Calculated properties

Crystal; Space group; Method; Remark; Maximum imaginary frequency in the phonon spectrum (given as negative) [cm-1]; Phonon cutoff frequency [cm-1]; Zone-center wavenumber νLO of the highest longitudinal mode [cm-1]
Ag1 Hg1 Sb1 Se2; P2_1/m, no. 11; r²SCAN+rVV10; has imaginary modes; -68; 221; 220